First-principles data

Task: estimate the r2SCAN result for GeIrMnMo in No. 216.
Answer: density of states at the Fermi energy including spin-orbit interaction 0.33 per eV per atom

Q: What does r2SCAN give for CN2Ti8 in No. 12?
A: The density of states at the Fermi energy is 0.40 per eV per atom.

Task: estimate the r2SCAN result for AsLaNiRhSn in No. 129.
Answer: calculated energy gap including spin-orbit interaction 0.00 eV

Task: estimate the r2SCAN result for C2Sc3Sn2Ti in No. 156.
Answer: atomic volume 17 A^3/atom

Task: estimate the PET-OMat-S (machine-learned potential) result for AgAlAuY in No. 216.
Answer: polycrystalline longitudinal sound velocity 3.502 km s⁻¹, transverse elastic wave velocity in the polycrystal 1.198 km s⁻¹ and elastic Debye temperature θ_D 150.1 K

Task: estimate the r2SCAN result for TiBe in Pm-3m.
Answer: total e–ph coupling constant 0.11, proportion of the total e-ph coupling strength λ carried by the three lowest-lying branches 81 %, superconducting transition temperature 0.00 K, anisotropic superconducting transition temperature 0.00 K, γ (with electron-phonon mass enhancement) 1.3 mJ/(K² mol of formula units) and N_↑(E_F) + N_↓(E_F) 0.24 per eV per atom

Q: What does r²SCAN with HSE06 band edges give for Co on Mg's site in high-temperature clinoenstatite (MgSiO3) in C2/c (site 4e at 0 0.1 0.25) (remark: further charges may be stable)?
A: The (2+/+) double donor level above the valence band is 0.06 eV, the (2+/+) double donor level below the conduction band is 6.52 eV, the (+/0) donor level above the valence band is 1.96 eV, the donor ionization energy (+/0) is 4.62 eV, the acceptor ionization energy (0/-) is 5.67 eV and the (0/-) acceptor level below the conduction band is 0.91 eV.

Q: What does Boltzmann equation in r²SCAN+rVV10 give for Dy2ZrS5 in Pnma?
A: The Wigner coherence term as a fraction of the total lattice thermal conductivity at 300 K (r2SCAN, Boltzmann transport) is 8.20 %, the ratio of κ_L in the most conductive direction to that in the least conductive at 300 K (Boltzmann transport, r²SCAN) is 1.43, the lowest principal lattice thermal conductivity at 300 K from the phonon Boltzmann equation with r2SCAN force constants is 2.46 W/(m K), the mean relative phonon linewidth at 300 K (BTE, r2SCAN) is 1.77 % and the average κ_lat (r2SCAN+vdW, 300 K) is 3.07 W/(m K).

Q: What does r2SCAN give for BaCuS3Ti in No. 63?
A: The one-dimensional rms displacement of Ba atoms at 298 K is 0.097 Å, the one-dimensional rms displacement of Cu atoms at 298 K is 0.101 Å, the one-dimensional rms displacement of Ti atoms at 298 K is 0.090 Å and the one-dimensional rms displacement of S atoms at 298 K is 0.085 Å.

Task: estimate the r²SCAN with HSE06 band edges result for a F-for-S substitution (FS) in Ca5S4Se in No. 12 (4i site at (0.4, 0, 0.1), under the growth conditions most favorable for the defect).
Answer: defect formation energy with E_F halfway between the VBM and CBM -0.33 eV

Task: estimate the r2SCAN result for Mg3Ni8Sn in No. 160.
Answer: calculated band-gap energy 0.0 eV

Q: What does r²SCAN with HSE06 band edges give for BaC4Mg3O12 in No. 155 (remark: only lower bounds)?
A: The p-type doping limit above the VBM is 0.74 eV and the n-type doping limit (E_CBM − E_F) is 3.04 eV.

Q: What does r2SCAN give for BHf4N2 in No. 12?
A: The total magnetic moment per atom is 0.0 μB per atom.

Task: estimate the r2SCAN result for FeBiO4 in Cmmm.
Answer: bulk elastic modulus 174 GPa

Q: What does r²SCAN, against HSE06's band edges give for the Au interstitial (Au_{i}) in sarcopside-type tribasic magnesium phosphate?
A: The donor depth below E_c is 2.35 eV, the acceptor charge transition level referenced to the VBM is 5.15 eV and the energy separation between the deepest defect level and the nearest band edge is 2.35 eV.

Q: What does r²SCAN+rVV10 with HSE06 band edges give for a Tl self-interstitial (Tl_{i}) in NdS2Tl in No. 166 (at the defect's most favorable μ limit) (remark: further charges may be stable)?
A: The defect formation energy with E_F halfway between the VBM and CBM is 1.67 eV.

Q: What does r²SCAN+rVV10 give for the ZnSnSb2(100) [I-42d]/CdSe(100) [F-43m] interface, coincidence cell 3 (remark: not checked against measurements)?
A: The valence band offset of ZnSnSb2 with respect to CdSe is 1.69 eV and the conduction band offset of ZnSnSb2 with respect to CdSe is 0.83 eV.

Task: estimate the HSE06 result for MgNiFe4O8 in R3m.
Answer: ε_∞ 4.77, real part of the refractive index 2.18, birefringence Δn 0.076, below-bandgap Fresnel reflectance 0.138 and optical polarizability 19.8 Å³ per formula unit

Q: What does HSE06 give for the (10-10) surface of La3CrWO6S3 in P63/m (ending in half a plane of Cr over S, from the bulk band edges)?
A: The surface electron affinity is 2.8 eV.

Task: estimate the r2SCAN result for FeGaMn2 in No. 44.
Answer: cohesive energy 3.61 eV/atom and ρ 7.51 g cm⁻³

Task: estimate the r2SCAN result for CaPt3O4 in Pm-3n.
Answer: Pt 5d electron count per atom (filled states) 8.4, platinum 5d band centre (filled states only, Fermi level at zero) -3.76 eV, O 2p electron count per atom (filled states) 5.0 and oxygen 2p band centre (filled states only, Fermi level at zero) -6.33 eV

Task: estimate the MACE-MPA-0 (machine-learned potential) result for AgMgNaS4Sn in No. 82 (remark: without LO-TO splitting).
Answer: ω_max(Γ) 308 cm-1

Task: estimate the r²SCAN+U result for NiO8P2Te in No. 2.
Answer: bulk elastic modulus 22 GPa

Task: estimate the r2SCAN result for Hf2TiFe3 in P4/mmm.
Answer: L* value 77, redness (a*) -1, b* -3 and chroma (C*_ab) 3

Task: estimate the r2SCAN result for Ca2CoRu3Ge4 in P-4m2.
Answer: Ge 4p electron count per atom (filled states) 3.0 and germanium 4p band centre (filled states only, Fermi level at zero) -3.34 eV

Task: estimate the HSE06 result for Bi2Ca3O in No. 55.
Answer: calculated band-gap energy 0.0 eV

Task: estimate the r2SCAN result for HoLiO2 in No. 14 (calculated at 600 K).
Answer: lattice thermal conductivity 3.4 W/(m K), κ_L (isotopically pure) 3.4 W/(m K), lattice thermal conductivity at a grain size of 100 nm 2.7 W/(m K), thermal diffusivity α (lattice only) 1.1 mm²/s, C_V per unit volume 3.06 MJ/(m³ K) and heat-capacity-weighted anharmonic linewidth-to-frequency ratio in percent 5.9

Q: What does r²SCAN with HSE06's shift give for amorphous Zn48Ga22Sn18In12 oxide (remark: a learned potential made the glass)?
A: The n(633 nm) is 2.013.

Task: estimate the r2SCAN result for As2Sc6SeTe3 in No. 12.
Answer: NN Sc–As separation 2.66 Å, NN Sc–Se separation 2.73 Å and NN Sc–Te separation 2.96 Å

Task: estimate the r²SCAN with HSE06 band edges result for Zn vacancy in Mg3ZnO4 in Pmmm (remark: further charges may be stable).
Answer: ZPL of the conduction-band-to-defect transition (initial charge state -1) 3.60 eV, Franck-Condon shift d_FC for capture of an electron by a center of charge -1 0.84 eV, average phonon energy ⟨ħω⟩ for electron trapping at a defect of charge -1 72 meV, lower limit of the Huang-Rhys parameter for electron capture at q = -1 11.7, classical ΔE_b for nonradiative electron capture at charge -1 2.26 eV and luminescence band maximum for radiative capture of an electron by the defect with charge -1 2.76 eV

Q: What does r2SCAN give for Ba2Br3ClH2 in No. 6 (remark: doubtful)?
A: The harmonic mean of the directional hole effective masses is 1.147 m_e.

Q: What does SG4 give for RbIBr2 in R-3m?
A: The direction-averaged optical dielectric constant is 3.759, the mean long-wavelength refractive index is 1.939 and the double refraction (n_e − n_o) is 0.610.